Ni2AsS2 (space group P6_3/mmc); r2SCAN+rVV10; resistivity times mean free path along worst axis 36.9 ×10⁻¹⁶ Ω m²
La6MnZnN2 (space group I4/mmm), -1.2% (110) biaxial strain; HSE (remark: doubtful); volume 25.2 Å³/atom
Ti2FeNiBi2 (space group I-42d); r²SCAN; gap slope with pressure 27.5 meV/GPa; calculated gap slope with log volume -2.62 eV; calculated least direct gap slope with log volume -4.40 eV; log moment slope with log volume 6.88; hydrostatic bulk modulus 95.0 GPa
C (space group Fd-3m), Ge on C's site next to Sn on C's site; HSE (remark: Ge_C–Sn_C(0) may not be converged); binding energy (positive if they attract) (Fermi level at mid-gap) -3.52 eV; binding energy (positive if they attract) (Fermi level at the conduction band's bottom) -3.52 eV; binding energy (positive if they attract) (between neutral defects) -3.52 eV
film of Fm-3m RbH(100) on I4/mmm K2HgO2(001), lattice match 2; r2SCAN+rVV10 with HSE06 band edges; valence offset (film less substrate) 0.338 eV; conduction offset (film less substrate) 0.953 eV
Pd3Pt2Fe3 (space group R-3m), at the lattice parameters of Co3Pt2Fe3; GGA-PBEsol; density of states within about 0.2 eV of the Fermi level 0.842 states/eV per atom; spin polarisation near the Fermi level -18.46 %; largest spin moment on one atom 2.812 μB
Zn2BeSe3 (space group P3_1); r2SCAN+rVV10; formation energy -0.85 eV/atom
CaAs2 (space group P2_1/m); r2SCAN with spin–orbit coupling (remark: The undoped crystal's own electrons and holes change the coefficient by 10 μV/K or more up to 10¹⁹ per cm³ at 300 K, up to 10¹⁹ at 600 K and up to 10²⁰ at 900 K, and the second set's often at heavier doping and lower temperature too. Those values, of which some even have their sign reversed, hang on the overlap, and on giving electrons and holes the same relaxation time. r2SCAN can close a real gap); undoped Seebeck coefficient (best conducting, 600 K) -67 μV/K; undoped Seebeck coefficient (best conducting, 900 K) -89 μV/K; undoped Seebeck coefficient (second, 600 K) 66 μV/K; undoped Seebeck coefficient (second, 900 K) 60 μV/K
Li5AlO4 (space group Pbca); r²SCAN; electron mass (along b) 0.60 m_e; electron mass (along a) 0.61 m_e; electron mass (along c) 0.64 m_e
CoV2F9 (space group C2); r2SCAN+U; nearest neighbours (V–F) 1.82 Å; nearest neighbours (Co–F) 1.99 Å
BaZn4Ge3 (space group P4/mmm); r²SCAN; states at the Fermi level per eV per atom of its element (Ba 5d) 0.16; states at the Fermi level per eV per atom of its element (Zn 3d) 0.011; states at the Fermi level per eV per atom of its element (Ge 4s) 0.017; states at the Fermi level per eV per atom of its element (Ge 4p) 0.36
h-WO3 (space group P6/mmm), conduction-band electrons; HSE06 with spin–orbit coupling; highest power factor over relaxation time (300 K) 18 ×10¹⁰ W/(m K² s); highest power factor over relaxation time (600 K) 40 ×10¹⁰ W/(m K² s); highest power factor over relaxation time (900 K) 59 ×10¹⁰ W/(m K² s)
ScGeSbO6 (space group P4_2nm), Al-on-Ge substitution, growth conditions giving the lowest defect formation energy; r2SCAN with HSE06 band edges (remark: further charges may be stable); formation energy with Fermi level at valence band top (charge 0) 1.68 eV; formation energy with Fermi level at valence band top (charge -1) 2.37 eV
ScTa(PO4)2(SO4) (space group Cc); r²SCAN; energy above hull 17 meV/atom; cohesive energy 5.86 eV/atom; density 3.43 g/cm³; formation energy with spin-orbit coupling -2.573 eV/atom
Sc6NiRu2Ir3 (space group C2/m), ε_[010] = +2%, uniaxial; CHGNet 0.3.0 (machine-learned potential); lowest optical phonon at the zone centre (negative if imaginary) -26.40 cm⁻¹
MnInAl (space group Pmmm); PET-OMat-S (machine-learned potential); formation energy 0.01 eV/atom